BaPt2Si4 (I4/mmm); r2SCAN; Im ε_inter at ħω = 0.5 eV 71; Im ε_inter at ħω = 0.75 eV 41; Im ε_inter at ħω = 1 eV 29; Im ε_inter at ħω = 1.25 eV 21; Im ε_inter at ħω = 1.5 eV 23; Im ε_inter at ħω = 2 eV 16
Zr5TiPd4 (P4/mmm); r2SCAN; Im ε_inter at ħω = 0.5 eV 120; Im ε_inter at ħω = 0.75 eV 73; Im ε_inter at ħω = 1 eV 48; Im ε_inter at ħω = 1.25 eV 31; Im ε_inter at ħω = 1.5 eV 25; Im ε_inter at ħω = 2 eV 14